Calculated properties

At the DFT (r2SCAN) level, the point defect V_Nb⁰ in SrNb4O6 (P4/mmm) (site 1d at 0.5 0.5 0.5, Nb-rich) shows a defect formation energy (no ionic relaxation) of 2.11 eV and a variation of the total magnetic moment of 0.0 μ_B.